* Al2GaP3 [P3m1], -3.6% biaxial strain in the (0001) plane: PBEsol lowest optical phonon at the zone centre (negative if imaginary) 78.09 cm⁻¹, mean lattice thermal conductivity at 300 K 43.44 W/(m K), lattice thermal conductivity across the c axis at 300 K 48.03 W/(m K), lattice thermal conductivity along the c axis at 300 K 34.25 W/(m K), mean lattice thermal conductivity at 300 K with a single isotope of each element 44.58 W/(m K)
* Ca4O6Pt [R-3c]: r2SCAN mean Bader basin volume (Ca) 11.7 Å³, mean Bader basin volume (Pt) 11.8 Å³, mean Bader basin volume (O) 13.7 Å³
* Sr2Ga3Si [Fmmm]: r2SCAN absorption of a small sphere in water (400 to 700 nm) 12 μm²/μm³, absorption of a small sphere in water (700 to 1350 nm) 4.8 μm²/μm³
* Ba2CuI2O2 [I4/mmm]: r2SCAN+rVV10 net moment 0.0 μB/atom